DFT results

Q: What does r2SCAN meta-GGA give for Ca2RhH6 (P4/mmm, tetragonal)?
A: The r2SCAN electron-phonon resistivity at 77 K in the Ziman approximation is 0.40 micro-ohm cm, the relative temperature coefficient of the electron-phonon resistivity, d(ln ρ)/dT, at 300 K is 0.658 % per K, the r2SCAN plasma frequency is 3.45 eV and the r2SCAN resistivity of a square wire of width 8 nm at 300 K is 4.0 micro-ohm cm.